Simulation summary

r2SCAN meta-GGA run on Mg2V2O7 (C2/m) finished: C_V at 50 K = 26 J/(mol K), C_V at 100 K = 79 J/(mol K), C_V at 200 K = 157 J/(mol K), C_V at 298 K = 199 J/(mol K), C_V at 600 K = 249 J/(mol K), C_V at 1000 K = 264 J/(mol K); vs observed: Mg2V2O7 (phase not stated): heat capacity 48.63 cal/(mol K) (298 K)